DFT results

Cs₂CeCl₅ [Pnma]
functional: r2SCAN+U
magnetization M: 0.1 μB/atom

Li₃SbSe₃S [Cm]
functional: rSCAN
remark: doubtful: it includes the strain energy of another functional's geometry
formation energy from the elements: -0.9 eV/atom

Tl5LaCl8 [I-4]
functional: DFT-HSE06
calculated smallest direct gap: 4.36 eV
calculated Eg (with SOC): 4.02 eV
calculated minimum direct band gap with spin-orbit coupling: 4.12 eV

rock-salt caesium bromide [Fm3̄m]
functional: DFT-r2SCAN
cell volume per atom: 49 Å^3/atom

In₅SnSb₃Te [P1]
functional: HSE06 with spin–orbit coupling
intrinsic S(300 K) along the σ_max axis: -166 uV/K
intrinsic S(600 K) along the σ_max axis: -99 uV/K
intrinsic S(900 K) along the σ_max axis: -80 uV/K
undoped Seebeck coefficient along the second-best conducting direction at room temperature: -180 uV/K
undoped Seebeck coefficient along the second-best conducting direction at 600 K: -104 uV/K
undoped Seebeck coefficient along the second-best conducting direction at 900 K: -85 uV/K

K₂ZnSbH [P2₁/m]
functional: r2SCAN+rVV10 shifted to the HSE06 gap
refractive index at 589 nm nearly parallel to a*: 2.54
n at 589 nm along the indicatrix axis 5° from the crystallographic c axis: 2.69
index of refraction for b-polarized light (589 nm): 3.56

FeTlAl [I4mm]
functional: DFT (LDA)
remark: doubtful
cell volume per atom: 15 Å^3/atom

MnPt6Cu5 [Cmmm]
functional: DFT-r2SCAN
maximum integrated spin magnetization within an atomic sphere: 3.92 μ_B

Pr₃Si₂O₈Cl [C2/c], at a temperature of 300 K
functional: DFT-r2SCAN
100 × F_cubic/F_harmonic at classical thermal displacements: 14
Γ_4ph as a percentage of Γ_total for heat-carrying phonons: 13
tunnelling contribution as a percentage of thermal conductivity: 22

MoPt [P-6m2], on the lattice of MoRu
functional: DFT-HSE06
remark: without LO-TO splitting
highest Γ-point phonon frequency: 249 cm-1

a-In–Mg–Sn–O (28.6 at.% In, 8.2 at.% Mg, 4.1 at.% Sn and 59.2 at.% O)
functional: r2SCAN+rVV10
remark: a learned potential made the glass; this method failed its lab check; its conductivities tend to be low
100 K thermal conductivity by the Allen-Feldman (AF) method: 0.413 W/m-K
150 K thermal conductivity by the Allen-Feldman (AF) method: 0.551 W/m-K
200 K thermal conductivity by the Allen-Feldman (AF) method: 0.648 W/m-K
250 K thermal conductivity by the Allen-Feldman (AF) method: 0.715 W/m-K
400 K thermal conductivity by the Allen-Feldman (AF) method: 0.816 W/m-K
500 K thermal conductivity by the Allen-Feldman (AF) method: 0.846 W/m-K

marcasite ferrous disulfide
functional: DFT-HSE06
calculated bandgap: 2.2 eV

C₁₀H₂₄Cl₂GeP₂ [C2/c]
functional: r2SCAN+rVV10
average Bader charge of Ge: 0.75 e
average Bader charge of C: -0.39 e
average Bader charge of P: 1.71 e
average Bader charge of H: 0.05 e
average Bader charge of Cl: -0.71 e

FrYbCoSe₃ [Cmcm]
functional: r2SCAN+rVV10
saturation magnetisation μ_0M_s: 0.055 T
spin polarization at the Fermi level: -53 %

Ba2SrTe3 [P-3m1], holes
functional: HSE06 with spin–orbit coupling
Seebeck coefficient (1e+18 cm⁻³ doping, 300 K): 465 uV/K
Seebeck coefficient (1e+19 cm⁻³ doping, 300 K): 271 uV/K
Seebeck coefficient (1e+20 cm⁻³ doping, 300 K): 107 uV/K
Seebeck coefficient (1e+21 cm⁻³ doping, 300 K): 24 uV/K

Ti2MnCoIr2Ga2 [P-4m2]
functional: DFT-r2SCAN
D(EF) with spin-orbit interaction: 0.31 per eV per atom

KNbS₂ [P6₃/mmc]
functional: r2SCAN shifted to the HSE06 gap
calculated absorption onset energy minus bandgap: 0.31 eV
direct absorption edge (α = 10 μm⁻¹): 1.63 eV
α at 589 nm (direct transitions only): 39 per μm
maximum theoretical PV efficiency for a 0.5-micrometer-thick absorber (direct absorption only): 23.1 %

CaCdTe₂ [R3̄m]
functional: DFT-HSE06
calculated bandgap: 1.4 eV

TiMn2AlC2 [P63/mmc]
functional: DFT-r2SCAN
D_calc: 5.28 g/cc

C₁₀H₇CuN₇O [P1̄]
functional: r2SCAN+rVV10
calculated bandgap: 1.8 eV

HgTe [P3221], La on Hg's site, in the growth that favours it most
functional: r2SCAN+rVV10 with HSE06 band edges
remark: further charges may be stable
formation energy E_f of the defect with charge +1 for a Fermi level at the top of the valence band: 0.65 eV
formation energy E_f of the defect with charge -1 for a Fermi level at the top of the valence band: 2.46 eV

Ag₂AlGaO₄ [R3̄m], 1:1 superlattice
functional: vdW-DF2
remark: doubtful
hole effective mass (harmonic mean over directions): 0.788 m_0

amorphous Si69Y22Al9 oxide
functional: r2SCAN with HSE06's shift
remark: a learned potential made the glass
calculated Eg (Tauc): 6.490 eV
refractive index at a wavelength of 633 nm: 1.626

Si(001)/TiNi interface
functional: r2SCAN with HSE06 band edges
remark: this method failed its lab check
ΦBn: 0.31 eV
ΦBp: 0.81 eV